r2SCAN+rVV10 shifted to the HSE06 gap run on CsCd4P3 (P4/mmm) finished: refractive index at 589 nm (across c) = 3.74, refractive index at 589 nm (along c) = 3.44
r2SCAN meta-GGA run on orthorhombic SnIn3Y2 (Pmm2) finished: electrons per atom (filled shells, Sn 5s) = 1.3, band centre from the Fermi level (filled shells, Sn 5s) = -7.99 eV, electrons per atom (filled shells, Sn 5p) = 2.7, band centre from the Fermi level (filled shells, Sn 5p) = -3.38 eV